Computed values

GaZnScLa in F-43m by r2SCAN => La 5d partial density of states at the Fermi level per eV per La atom 0.96, La 4f partial density of states at the Fermi level per eV per La atom 0.12, Sc 3d partial density of states at the Fermi level per eV per Sc atom 1.40, Zn 3d partial density of states at the Fermi level per eV per Zn atom 0.014, Ga 4s partial density of states at the Fermi level per eV per Ga atom 0.027, Ga 4p partial density of states at the Fermi level per eV per Ga atom 0.16